Formula & Symmetry & Functional & Result \\
\hline
Ba4Sr2Y3Sb3O18 & P1 & r2SCAN & closest Sb–O contact distance 1.98 Å; closest Y–O contact distance 2.21 Å; closest Sr–O contact distance 2.64 Å; closest Ba–O contact distance 2.68 Å \\
tetragonal Cu$_{4}$RbS$_{3}$ & P4/mmm, No. 123 & r2SCAN & closest Cu–S contact distance 2.30 Å; closest Rb–S contact distance 3.44 Å \\
In3AsTeSe2 & Cm & r2SCAN+rVV10 & closest In–Se contact distance 2.53 Å; closest In–As contact distance 2.61 Å; closest In–Te contact distance 2.80 Å \\
La2Ir4InSi3 & P-4m2 & r2SCAN & closest Ir–Si contact distance 2.38 Å; closest Ir–In contact distance 2.62 Å; closest La–Ir contact distance 3.17 Å \\
tetragonal CuRh$_{4}$Fe & P4/mmm, No. 123 & r2SCAN & closest Fe–Rh contact distance 2.60 Å; closest Rh–Cu contact distance 2.61 Å \\
rhombohedral AlB & R3m, No. 160 & r2SCAN & B–B nearest-neighbor distance 1.74 Å; closest Al–B contact distance 2.11 Å \\
monoclinic La$_{5}$Si$_{2}$BO$_{13}$ & Pm, No. 6 & r2SCAN & closest B–O contact distance 1.48 Å; closest Si–O contact distance 1.61 Å; closest La–O contact distance 2.29 Å \\
Ba2GaSb2 & Ibam & r2SCAN+rVV10 & closest Ga–Sb contact distance 2.84 Å; closest Ba–Ga contact distance 3.39 Å \\
monoclinic Al$_{3}$Pd$_{2}$Y$_{2}$ & C2/m, No. 12 & r2SCAN & closest Pd–Al contact distance 2.55 Å; closest Y–Pd contact distance 2.88 Å \\
rhombohedral ordered Rb$_{0.5}$Li$_{0.5}$PbI$_{3}$ & R3, No. 146 & r2SCAN+rVV10 & closest Li–I contact distance 3.00 Å; closest Pb–I contact distance 3.15 Å; closest Rb–I contact distance 3.49 Å \\
monoclinic Zn$_{2}$Rb$_{3}$Cs$_{3}$O$_{5}$ & Cm, No. 8 & r2SCAN & closest Zn–O contact distance 1.88 Å; closest Rb–O contact distance 2.71 Å; closest Cs–O contact distance 3.00 Å \\
trigonal Co$_{25}$Si$_{9}$ & P$\bar{3}$, No. 147 & r2SCAN & closest Co–Si contact distance 2.24 Å; Co–Co nearest-neighbor distance 2.35 Å \\
monoclinic ZrSc$_{2}$K$_{2}$Te$_{6}$ & C2/m, No. 12 & r2SCAN+rVV10 & closest Zr–Te contact distance 2.91 Å; closest Sc–Te contact distance 2.93 Å; closest K–Te contact distance 3.46 Å \\
AcFeO3 & Imma & r2SCAN+U & closest Fe–O contact distance 2.01 Å; closest Ac–O contact distance 2.55 Å \\
tetragonal ReK$_{2}$I$_{2}$Cl$_{4}$ & I4/mmm, No. 139 & r2SCAN+rVV10 & closest Re–Cl contact distance 2.36 Å; closest Re–I contact distance 2.73 Å; closest K–I contact distance 3.61 Å \\
monoclinic CdBa$_{2}$SbP & P2$_{1}$/m, No. 11 & r2SCAN+rVV10 & closest Cd–P contact distance 2.47 Å; closest Cd–Sb contact distance 2.83 Å; closest Ba–P contact distance 3.06 Å \\